Simulation summary

Q: What does HISS give for NaBaAgSnTe3S [P1, No. 1] (remark: doubtful: it includes the strain energy of another functional's geometry)?
A: The E_mix (ref. NaBaAgSnS4 and NaBaAgSnTe4, both I-4) is 18.66 meV per atom.